DFT results

| crystal | symmetry | theory | result |
|---|---|---|---|
| NbCoSr3N4 | C2/c, No. 15 | DFT (r2SCAN) | unit-cell volume (Z = 8) 1290 Å³ |
| MoWS2Se2 | Pm, No. 6 | GFN1-xTB (tight binding) | unit-cell volume 217.6 Å³; number of formula units Z 2 |
| LaScO3 | P3m1 | DFT (r2SCAN) | unit-cell volume 69.44 Å³; number of formula units Z 1; volume per atom 13.89 Å³ |
| CaS | P6_3/mmc, No. 194 | MACE-MPA-0 (machine-learned potential) | unit-cell volume (Z = 2) 114.8 Å³; volume per atom 28.71 Å³ |
| gupeiite (Fe3Si) | - | SevenNet-0 (machine-learned potential) | unit-cell volume 176.1 Å³; number of formula units Z 4 |
| Rh6ZrGe4 | P-6m2, No. 187 | DFT (r2SCAN) | unit-cell volume (11 atoms) 165.6 Å³ |
| AlSr2Te4 | P2_1/m, No. 11 | r²SCAN+rVV10 | unit-cell volume 466.1 Å³; number of atoms in the cell 14 |
| ZnHg4S5 | R3m, No. 160 | Stillinger-Weber (force field) | unit-cell volume (hexagonal axes) 718.5 Å³; number of formula units Z 3 |
| Sc2CuCsS4 | Cmcm, No. 63 | DFT (r2SCAN) | unit-cell volume (Z = 4) 699.8 Å³ |
| ZnNaF3 | R3c, No. 161 | DFT (PBEsol) | unit-cell volume (hexagonal axes) 361.6 Å³; number of formula units Z 6; volume per atom 12.05 Å³ |
| ordered Mg0.5Hg0.5Se | R3m, No. 160 | PET-OMat-S (machine-learned potential) | unit-cell volume (hexagonal axes, 12 atoms) 345.7 Å³; volume per atom 28.81 Å³ |
| β-brass (CuZn) | Pm-3m | DFT (r2SCAN) | unit-cell volume 25.10 Å³; number of formula units Z 1; volume per atom 12.55 Å³ |
| Zn3AuPt4 | Fmmm, No. 69 | SevenNet-l3i5 (machine-learned potential) | unit-cell volume 486.0 Å³; number of atoms in the cell 32 |
| LaMoN3 | Cmcm | AM05 | unit-cell volume (20 atoms) 296.9 Å³; volume per atom 14.85 Å³ |
| antiperovskite Ca3SnO | Pm-3m | DFT (PBEsol) | unit-cell volume 109.4 Å³; number of atoms in the cell 5 |
| CuLi3O3 | P4_2/mnm, No. 136 | r²SCAN+rVV10 | unit-cell volume (Z = 4) 264.3 Å³; volume per atom 9.440 Å³ |